Computed values

[r2SCAN meta-GGA] TlYZnS3 (Cmcm): r2SCAN gap without the coupling = 2.75 eV
[HSE06 hybrid DFT] ZnSb2O3Br2 (P-1): calculated least direct gap = 3.81 eV, calculated band gap with spin-orbit coupling = 3.64 eV, calculated least direct gap with spin-orbit coupling = 3.74 eV
[r2SCAN meta-GGA] BaSi2P2 (P4_2mc), at 600 kelvin: median free path (heat carriers) = 44 nm, median speed (heat carriers) = 3.0 km/s, median lifetime (heat carriers) = 15 ps
[r2SCAN meta-GGA] Ca9Fe2N8 (C2/m): mean Bader basin volume (Ca) = 14.5 Å³, mean Bader basin volume (Fe) = 14.6 Å³, mean Bader basin volume (N) = 19.3 Å³
[r2SCAN+rVV10] Sr2TcO4 (I4/mmm): largest atomic moment = 1.45 μB, magnetisation = 0.00 T, lead of parallel spins over the best other order = -332 meV per magnetic atom
[r2SCAN+rVV10] Sn2OF2 (C2/m) (remark: without LO-TO splitting): highest zone-center phonon frequency = 638 cm⁻¹
[r2SCAN + spin-orbit coupling] rhombohedral boron monosulfide, holes: highest power factor over relaxation time (300 K) = 5.8 ×10¹⁰ W/(m K² s), highest power factor over relaxation time (600 K) = 15 ×10¹⁰ W/(m K² s), highest power factor over relaxation time (900 K) = 26 ×10¹⁰ W/(m K² s)
[r2SCAN with HSE06 band edges] beta-barium fluorozirconate, Zr self-interstitial (remark: further charges may be stable): emission width at 300 K (hole capture at charge +3) = 0.79 eV
[r2SCAN with HSE06 band edges] cubic diamond (carbon), interstitial Cr, growth conditions most conducive to defect formation: formation energy with Fermi level at valence band top (charge +2) = 13.48 eV, formation energy with Fermi level at valence band top (charge +1) = 14.09 eV, formation energy with Fermi level at valence band top (charge 0) = 15.42 eV, formation energy with Fermi level at valence band top (charge -1) = 19.22 eV, formation energy with Fermi level at valence band top (charge -2) = 24.47 eV
[HSE06 hybrid DFT] InHF2 (P6_3/mmc) (remark: doubtful: two programs disagree under PBEsol): Poisson's ratio (Hill average) = 0.424, transverse speed of sound in a polycrystal = 0.999 km/s, elastic Debye temperature = 124.9 K
[r2SCAN meta-GGA] Cu6As4S9 (P1): energy above hull = 32 meV/atom, cohesive energy = 3.50 eV/atom, density = 4.46 g/cm³ [experimental value: density 4.46 g/cm³ (sinnerite, synthetic, calculated from cell, X-ray cell)]
[r2SCAN+rVV10] C24H34O14 (P-1): electron mass (at 11° from the normal to the ab plane) = 1.5 m_e, electron mass (at 15° from a) = 6.0 m_e, electron mass (at 15° from the normal to the ac plane) = 15 m_e
[HSE06+D3] SeF6 (Im-3m), at 8 GPa: calculated smallest direct gap = 7.050 eV
[r2SCAN+U] Fe2ZrF8 (C2/m): shear modulus = 20.0 GPa, Young's modulus = 54.1 GPa, Poisson ratio = 0.35, density = 4.01 g/cm³, hydrostatic bulk modulus = 50.0 GPa, universal anisotropy index = 4.7
[r2SCAN+rVV10 shifted to the HSE06 gap] C9H16N3O2P (P2_1): refractive index at 589 nm (at 30° from c) = 1.70, refractive index at 589 nm (at 20° from a) = 1.74, refractive index at 589 nm (along b) = 1.75
[r2SCAN shifted to the HSE06 gap] Rb6CrF12 (P-1): calculated onset above band gap = 0.23 eV, onset of direct absorption at 10 per μm = 5.06 eV, direct absorption at 589 nm = 0.00 per μm
[HSE06 + spin-orbit coupling] PtTiO4 (I41md), electrons: Seebeck coefficient at 600 K (doping 1e+18 per cm³) = -647 μV/K, Seebeck coefficient at 600 K (doping 1e+19 per cm³) = -450 μV/K, Seebeck coefficient at 600 K (doping 1e+20 per cm³) = -256 μV/K, Seebeck coefficient at 600 K (doping 1e+21 per cm³) = -101 μV/K
[r2SCAN+U+rVV10] Cs2Cu2MnCl6 (C2/m): net magnetic moment = 0.00 μB per atom
[r2SCAN+rVV10] F-43m CdSe(100) on P63mc CdS(10-10): work of separation = 0.481 J/m², shortest distance across = 2.55 Å, interface dipole = -0.361 eV
[r2SCAN+rVV10] C40H32N2O4 (P-1): field gradient Vzz (N) = -8.18 ×10²¹ V/m², field gradient's asymmetry (N) = 0.21, quadrupole coupling size (N) = 4.04 MHz, highest NQR line (N) = 3.24 MHz
[r2SCAN+rVV10] zinc blende gallium bismide (F-43m): formation energy = 0.01 eV per atom
[DFT (PBEsol)] CaPb2SnTe4 (P4/mmm), under biaxial strain of -1.2% in the (001) plane (remark: doubtful): mean electronic relative permittivity = 27.05, long-wavelength refractive index (mean over directions) = 5.201
[HSE06 hybrid DFT] TiV(PO4)3 (R3c): electronic permittivity = 3.96, refractive index = 1.99, birefringence = 0.083, reflectance below the gap = 0.110, electronic polarisability = 26.4 Å³ per formula unit
[r2SCAN+U] Sc2V4O9 (P2/c): energy above hull = 36 meV/atom, density = 4.54 g/cm³
[vdW-DF3-opt2] NaPd3Ge2 (Imma), Cd substituting for Pd (site 2 of 2), 1 in 18: density of states within about 0.4 eV of the Fermi level = 0.273 states/eV per atom
[r2SCAN+U] columbite-type cadmium metavanadate: density = 5.17 g/cm³, energy above competing phases = 21 meV/atom [experimental value: CdV2O6 (C2/m): density 4280 kg/m³]
[r2SCAN meta-GGA] cubic perovskite RbHgF3 (Pm-3m): electron Frohlich coupling = 5.10, electron polaron binding = 133 meV, electron polaron mass = 1.5 m_e, mean longitudinal polar phonon = 24 meV
[HSE06 hybrid DFT] ordered Sr0.5Ca0.5F (R-3m) (remark: without LO-TO splitting): highest zone-center phonon frequency = 308 cm⁻¹
[r2SCAN meta-GGA] (0 1 0)-oriented ordered ZnSe0.2Te0.8 surface (Cm), 4.2 Å thick layer: mean distance to the nearest neighbour = 2.496 Å, distance between the film's outermost nuclei = 2.788 Å, shortest distance between two atoms = 2.374 Å
[r2SCAN meta-GGA] Mg2ZnGa3 (Cm): states at the Fermi level = 0.20 per eV per atom
[r2SCAN+rVV10] RbFePuS3 (P21/m): mean Bader basin volume (Rb) = 27.4 Å³, mean Bader basin volume (Fe) = 12.6 Å³, mean Bader basin volume (Pu) = 20.0 Å³, mean Bader basin volume (S) = 31.4 Å³
[r2SCAN, without spin-orbit coupling, over all directions] zinc blende beryllium polonide (F-43m): mean electron effective mass = 0.37 electron masses